Computed values

G0W0@HSE06 with spin-orbit coupling run on Ga2AlTe3 (C2/m) finished: inversion energy by G0W0 (negative if inverted) = 1.96 eV, margin of the class by G0W0 = 1.96 eV
G0W0@HSE06 with spin-orbit coupling run on rhombohedral Bi (R-3m) finished: inversion energy by G0W0 (negative if inverted) = -2.54 eV, margin of the class by G0W0 = 0.06 eV, lasting inversion energy by G0W0 = -0.06 eV